Simulation summary

[r²SCAN] Ca3Si8P14 [No. 14]: enthalpy of formation = -0.49 eV/atom
[GGA-PBEsol] ordered Sc0.5Al0.5N [No. 160], under 8 GPa pressure (remark: doubtful): average electron effective mass = 1.61 mₑ
[r²SCAN] Ti4Zn5Ga intermetallic [No. 12]: C44 = 85.6 GPa, C55 = 37.6 GPa, C66 = 83.5 GPa, C15 = 16.2 GPa, C25 = 9.9 GPa, C35 = -28.5 GPa
[r2SCAN+rVV10] Ta5Mo3AsSe15 [No. 8]: theoretical density = 7.89 g cm⁻³, energy above the convex hull of competing phases = 38 meV/atom, atomization energy per atom = 5.12 eV/atom
[r²SCAN] TiPdAg2 intermetallic [No. 99]: incompressibility = 122 GPa
[r²SCAN] Ta2PdGa3 intermetallic [No. 194]: occupation n_5d per Ta atom = 4.1, barycentre of the filled part of the Ta 5d band referenced to the Fermi energy = -2.08 eV, occupation n_4d per Pd atom = 9.2, barycentre of the filled part of the Pd 4d band referenced to the Fermi energy = -4.22 eV, occupation n_4s per Ga atom = 0.9, barycentre of the filled part of the Ga 4s band referenced to the Fermi energy = -7.95 eV
[r²SCAN] Sr8MgPd2 [C2/m]: plasma frequency ω_p = 2.14 eV, rms band velocity at the Fermi level = 2.79 ×10⁵ m/s, ρλ = 33.3 ×10⁻¹⁶ Ω m², minimum plasma frequency = 1.97 eV, maximum plasma energy ħω_p = 2.35 eV, ρλ along the most favorable axis = 28.2 ×10⁻¹⁶ Ω m²
[r²SCAN] NbRh on AlGaN2(000-1): specific interface energy γ_i = 0.59 J m-2
[r2SCAN+rVV10] Ba2SnAsP [No. 11]: incompressibility = 35 GPa
[r²SCAN] zinc-blende InP [F-43m], Cd on In's site next to Si on In's site: binding energy for Cd_In^{-1} + Si_In^{+1} → (Cd_In-Si_In)^{0} (energy released on pairing) = 0.32 eV
[GGA-PBEsol] lithium nitride LiN3 [No. 166]: ε_s = 8.8
[r2SCAN+rVV10] IrB6O12 [No. 148]: incompressibility = 30 GPa
[HSE] ordered InAs0.25P0.75 [No. 38]: cell volume per atom = 26.4 Å³ per atom
[HSE] Ta6O13(TeO3)2 [No. 176], oxygen-site carbon, on the 12i (0.06, 0.63, 0.56) site (remark: further charges may be stable): (+2/+4) CTL above the VBM = 2.39 eV, (+2/+4) CTL below the CBM = 1.95 eV, (-2/+2) CTL above the VBM = 2.55 eV, (-2/+2) CTL below the CBM = 1.78 eV
[r2SCAN+rVV10] spinel CdIn2Se4 [No. 227]: shear modulus = 19 GPa, tensile modulus = 51 GPa
[r²SCAN] B2 RhAl [Pm-3m], -1% uniaxial strain along [110]: wavenumber of the lowest-lying optical phonon at the Brillouin zone centre (negative if imaginary) = 283.6 1/cm
[GGA-PBEsol] Sc3HfPd4 intermetallic [No. 166]: near-Fermi-level density of states (DOS, window half-width ≈ 0.2 eV) = 0.742 states/eV per atom, Voigt–Reuss–Hill shear modulus = 41.43 GPa, Young's modulus (Voigt–Reuss–Hill average) = 112.2 GPa, C11 = 189.8 GPa, C12 = 107.1 GPa, C13 = 93.23 GPa
[r²SCAN] sodium iridium hydride Na3IrH6 [No. 62]: C11 = 60.7 GPa, C12 = 6.3 GPa, C13 = 22.1 GPa, C22 = 68.7 GPa, C23 = 19.2 GPa, C33 = 60.9 GPa
[rMS-RPBEl] cadmium telluride CdTe, +1% [111] uniaxial strain, lateral dimensions fixed: strain energy E_s = 0.452 meV/atom, σ_uniaxial (tensile > 0) = 0.626 GPa
[r2SCAN+rVV10] CuGa(Te1−xSex)2 (x = 0.375) [No. 122], random substitutional alloy: mean Cu–Te NN distance = 2.55 Å, mean Cu–Se NN distance = 2.42 Å, mean Ga–Te NN distance = 2.62 Å, mean Ga–Se NN distance = 2.46 Å
[r²SCAN] BaMg5Ag2 [Immm]: interband ε_2 at 0.5 eV = 100, interband ε_2 at 0.75 eV = 55, interband ε_2 at 1 eV = 33, interband ε_2 at 1.25 eV = 21, interband ε_2 at 1.5 eV = 16, interband ε_2 at 2 eV = 10
[r²SCAN] AgLiZnTe2 [P3m1]: wavenumber of the lowest-lying optical phonon at the Brillouin zone centre (negative if imaginary) = 34.40 1/cm
[r2SCAN+rVV10 with HSE06 band edges] ordered Mg0.5Cd0.5Se [No. 115], native selenium interstitial: ZPL position for electron capture by a center of charge +1 = 2.06 eV, relaxation energy E_rel (electron capture, initial charge +1) = 0.32 eV, mean energy of the phonons coupled to electron capture by a center of charge +1 = 26 meV, lower limit of the Huang-Rhys parameter for electron capture at q = +1 = 12.4, classical electron capture barrier for charge state +1 = 2.37 eV, emission peak energy for radiative electron capture in charge state +1 = 1.74 eV
[HSE] wurtzite BeO, oxygen-site fluorine neighboring a missing beryllium atom (remark: some electrons of F_O(-3) may be the host's own): binding energy for Fermi energy at the conduction band edge (energy released on pairing) = -1.53 eV
[GGA-PBEsol] ordered ZnS0.5Se0.25Te0.25 [No. 121]: cell volume per atom = 22.0 Å³ per atom
[r²SCAN] manganese rhodium antimonide Mn2Rh3Sb [No. 164]: near-Fermi-level density of states (DOS, window half-width ≈ 0.2 eV) = 0.261 states/eV per atom, spin polarization around the Fermi energy = 71.51 %, max. atomic spin moment m_s = 3.987 Bohr magnetons
[r²SCAN] calcium gallium carbide CaGaC3 [No. 194]: magnetic moment = 0.00 Bohr magnetons per atom
[r2SCAN shifted to the HSE06 gap] Cs2PtF5 [P4/mmm]: RI (long-wavelength limit) = 1.89, electronic dielectric constant = 3.56, index of refraction at 589 nm = 2.32, Δn (long-wavelength limit) = 0.877, birefringence at 589 nm = 1.785, direct absorption edge (α = 1 μm⁻¹) = 2.63 eV
[r²SCAN] SrSiTeO6 [P312]: constant-volume specific heat (Cv, 298 K) = 0.453 J/g·K
[r²SCAN] MgSc6Ir5 intermetallic [No. 71], (001) surface, film 13.7 angstroms in thickness: surface energy γ = 1.85 J m-2
[HSE] Ba5Bi2AsO [Cmc21]: calculated VBM–CBM gap = 0.00 eV
[r²SCAN] holmium nickel boride Ho2Ni3B6 [No. 65]: interband ε_2 at 0.5 eV = 49, interband ε_2 at 0.75 eV = 36, interband ε_2 at 1 eV = 35, interband ε_2 at 1.25 eV = 35, interband ε_2 at 1.5 eV = 30, interband ε_2 at 2 eV = 17